Simulation summary

ScHf5N3 (space group C2/m) | r²SCAN | density of states at the Fermi level with spin-orbit coupling: 0.37 per eV per atom | SOC-corrected cohesive energy: 6.73 eV per atom
RuOs2O6 (space group P42/mnm), double counting: following, bands: r2scan, kelvin: 600 | r²SCAN+DMFT at 600 K | minimum of the magnetic-ion character at the VBM and at the CBM (DMFT, 0 if gapless or if the gap is set by a wide band): 0.00 % | DMFT quasiparticle weight Z: 0.96
LaPtAs (space group P-6m2), hafnium at the lanthanum position (Hf_La), 1 in 12 | rSCAN | density of states N(E) averaged over approximately E_F ± 0.4 eV: 0.358 states/eV per atom
Ag5Fe2F12 (space group C2/m) | r²SCAN+U | elastic constant C11: 95.9 GPa | elastic constant C12: 58.6 GPa | elastic constant C13: 46.4 GPa | elastic constant C22: 121 GPa | elastic constant C23: 39.4 GPa | elastic constant C33: 54.2 GPa
Y2RhAl (space group P21/m) | r²SCAN | ρ × λ (worst axis): 25.9 ×10⁻¹⁶ Ω m²
Pb2Bi2S5 (space group P-3m1) | r²SCAN+rVV10 | electron effective mass: 0.28 m_e
CeZnPO (space group R-3m), nitrogen at the oxygen position (N_O), 1 in 8 | GAM | density of states N(E) averaged over approximately E_F ± 0.4 eV: 1.582 states/eV per atom | spin polarisation near the Fermi level: 97.17 % | net magnetic moment of the simulation cell (spin only): 6.999 Bohr magnetons | maximum local spin moment: 0.958 Bohr magnetons
LuNiC2 (space group Cm), double counting: fixed, bands: r2scan, kelvin: 600 | r²SCAN+DMFT at 600 K with a fixed double counting, paramagnetic | energy gap from paramagnetic DMFT: 0.0 eV | m*/m_band (DMFT): 1.08
LaCoAsO6 (space group C2) | r²SCAN+U | bulk modulus K: 165 GPa
NiSb(PO4)2 (space group P21/m) | HSE06 | highest Ni on-site moment magnitude within atom-centered spheres: 1.73 Bohr magnetons | highest Sb on-site moment magnitude within atom-centered spheres: 0.14 Bohr magnetons | highest O on-site moment magnitude within atom-centered spheres: 0.11 Bohr magnetons
InBiTe2 (space group R3m) | B1WC | calculated lowest direct band-gap energy E_dir: 0.859 eV
NbNi4P16(110) slab (space group C2/c), NiP2 termination above 2 P | r²SCAN | work function φ: 5.13 eV
CaLa2Pt (space group R3m) | r²SCAN | net spin moment: 0.03 μB/atom
Ni2GaP (space group P21/c) | r²SCAN | electric field gradient V_zz at Ga: 5.32 ×10²¹ V/m² | EFG asymmetry parameter η at the Ga site: 0.68 | absolute value of eQV_zz/h at the gallium nucleus: 22.0 MHz | highest Ga NQR frequency: 11.8 MHz | electric field gradient V_zz at P: -3.28 ×10²¹ V/m² | EFG asymmetry parameter η at the P site: 0.22
P-4m2 CdZnTe2(100) [zincblende (110)] on I4mm BaSrTi2O6(100) [perovskite (110)] | r²SCAN+rVV10 with HSE06 band edges | VBM of CdZnTe2 relative to BaSrTi2O6: 2.70 eV | CBM of CdZnTe2 relative to BaSrTi2O6: 0.92 eV
Ti2IrAl3 (space group P63/mmc) | r²SCAN | shear modulus G: 93.0 GPa | elastic modulus (E): 232 GPa | Poisson's ratio: 0.25 | density ρ: 6.59 g/cm³ | bulk modulus: 151 GPa | A^U: 0.06
Ba2AuAl (space group R3m) | r²SCAN+rVV10 | interband part of Im ε(ω) at a photon energy of 0.5 eV: 33 | interband part of Im ε(ω) at a photon energy of 0.75 eV: 34 | interband part of Im ε(ω) at a photon energy of 1 eV: 35 | interband part of Im ε(ω) at a photon energy of 1.25 eV: 28 | interband part of Im ε(ω) at a photon energy of 1.5 eV: 18 | interband part of Im ε(ω) at a photon energy of 2 eV: 7.5
Rb2Ga2Te3 (space group C2/m) | r²SCAN+rVV10 | formation energy from the elements: -0.84 eV per atom
AgAuN4Te2 (space group P-1), +0.75% uniaxial strain along [010] | rVV10 | lowest zone-center optical phonon frequency (negative if imaginary): 40.15 cm-1
RbAuTe (space group Pmma), at 300 K | r²SCAN+rVV10 | κ-weighted median phonon group velocity for transport along the least conductive direction: 0.82 km/s | median τ_ph (heat carriers, lowest-κ direction): 11 ps
NbMnCoPt (space group Pmmm) | r²SCAN | partial DOS of Nb 4d states at E_F per eV and Nb atom: 0.51 | partial DOS of Mn 3d states at E_F per eV and Mn atom: 0.68 | partial DOS of Co 3d states at E_F per eV and Co atom: 0.72 | partial DOS of Pt 5d states at E_F per eV and Pt atom: 0.14
Ni5PdS8 (space group F-43m) | r²SCAN | saturation magnetization: 0.029 T | spin polarisation at the Fermi level: 54 %
Ag2CdSnTe3S (space group Cm) | HSE06 + SOC | relaxation-time-normalized conductivity at 300 K (undoped, third-highest principal value): 1.1e-05 ×10¹⁸ per Ω m s | relaxation-time-normalized conductivity at 600 K (undoped, third-highest principal value): 0.0085 ×10¹⁸ per Ω m s | relaxation-time-normalized conductivity at 900 K (undoped, third-highest principal value): 0.11 ×10¹⁸ per Ω m s
PbZrBr6 (space group C2/m) | r²SCAN+rVV10 | cell volume per atom: 33.4 Å3/atom
AgNb2PS10 (space group C2/c) | r²SCAN+rVV10 | electron effective mass along the b axis: 0.73 m_e | effective mass of electrons along the crystallographic c axis: 1.2 m_e | conduction-band effective mass along the bc-plane normal: 25 m_e
CuIn2AsTe2 (space group I-4m2), temperature: 300 | r²SCAN+rVV10 | κ_L along the highest-κ direction at 300 K (r2SCAN, BTE): 9.72 W m⁻¹ K⁻¹ | directionally averaged lattice thermal conductivity κ_l at 300 K for a monoisotopic composition (Peierls–Boltzmann equation, r2SCAN): 8.77 W m⁻¹ K⁻¹ | four-phonon contribution to the total scattering rate of heat-carrying phonons at 300 K (BTE, r2SCAN): 18.3 % | thermal-conductivity-weighted median phonon mean free path at 300 K from r2SCAN BTE calculations: 129.1 nm | κ_lat along the a axis at 300 K from the phonon Boltzmann equation in r2SCAN: 9.72 W m⁻¹ K⁻¹ | lattice thermal conductivity along the b axis at 300 K (BTE, r2SCAN): 9.72 W m⁻¹ K⁻¹
Gd2GeBr2 (space group P-3m1) | HSE06 | calculated electronic band gap of a single layer: 0.58 eV
V2O5 (space group C2/m), (001) surface, ending in O over V | r²SCAN | displacement of surface oxygen atoms away from the middle of the slab: -0.02 Å
HfZnAl4 (space group Cmmm) | r²SCAN | density of states at the Fermi level: 0.35 per eV per atom
Nb5S2 (space group I4/mmm) | r²SCAN+rVV10 | density ρ: 7.32 g/cm³ | E_hull (compound itself excluded from the hull): 48 meV atom⁻¹ | cohesive energy of the solid: 6.39 eV per atom | Fermi-level density of states: 0.68 per eV per atom
RaMgGe (space group P4/nmm) | r²SCAN | average partial charge on radium by Bader partitioning: 1.14 e | average partial charge on magnesium by Bader partitioning: 1.46 e | average partial charge on germanium by Bader partitioning: -2.60 e
Cd2SnSiP4 (space group I-4), Li on Cd's site, site 2c at 0 0.5 0.25 | HSE06 | (0/−1) charge transition level above the VBM: 0.03 eV | (0/−1) charge transition level below the CBM: 1.92 eV